Simulation summary

Ba2Si in Fm-3m | r2SCAN meta-GGA | average phonon frequency of the Ba atoms 65 1/cm | average phonon frequency of the Si atoms 166 1/cm
Al5As5GaSb in P3m1, -3% isotropic strain within the (0001) plane | r2SCAN meta-GGA | lowest optical phonon frequency at Γ (imaginary shown as negative) 39.65 1/cm
As4GeSr4 in P42/nmc | r2SCAN+rVV10 | heat of formation -1.17 eV per atom
RaEuTa2O7 in Immm | r2SCAN meta-GGA | Ra 6d partial density of states at the Fermi level per eV per Ra atom 0.001 | Eu 5d partial density of states at the Fermi level per eV per Eu atom 0.009 | Eu 4f partial density of states at the Fermi level per eV per Eu atom 2.77 | Ta 5d partial density of states at the Fermi level per eV per Ta atom 0.075 | O 2p partial density of states at the Fermi level per eV per O atom 0.010
Ge2IrLa in Cmcm | r2SCAN meta-GGA | interband imaginary permittivity ε″ at 3 eV 10 | interband imaginary permittivity ε″ at 5 eV 9.7
In0.1875Al0.6875Ga0.125As0.75Sb0.25/Al0.375In0.625As, pseudomorphic on InP(001) | HSE06 + SOC | ΔEc (Al0.375In0.625As relative to In0.1875Al0.6875Ga0.125As0.75Sb0.25) -0.530 eV | ΔEv (In0.1875Al0.6875Ga0.125As0.75Sb0.25 relative to Al0.375In0.625As) 0.106 eV | theoretical Eg(In0.1875Al0.6875Ga0.125As0.75Sb0.25) 1.572 eV | theoretical Eg(In0.625Al0.375As) 1.149 eV
Rh3Ti4 in R-3, V_Rh×, 28-atom simulation cell | r2SCAN meta-GGA | mean radial displacement of the defect's first coordination shell (positive outward) -0.084 Å | maximum host-atom displacement 0.098 Å
Mg6O5Se in P31m | r2SCAN-L | theoretical E_gap 3.35 eV
SbSiTe3 in R-3 | HSE06 hybrid DFT | net magnetization 0.00 μB/atom
CaF6NaRb2 in Fm-3m, under 6 GPa pressure | optB88-vdW (remark: doubtful: a missing or small moment may come from starting with too little spin, or none) | near-Fermi-level density of states (DOS, window half-width ≈ 0.2 eV) 1.870 states/eV per atom
Ba4Mo3O10 in I4/mmm | r2SCAN meta-GGA | net magnetization 0.00 μB/atom
Pm-3m PdCu3 (110) on Immm RbO (011) | r2SCAN+rVV10 | smallest cross-interface atomic separation 2.07 Å | dipole-induced potential shift at the interface 3.31 eV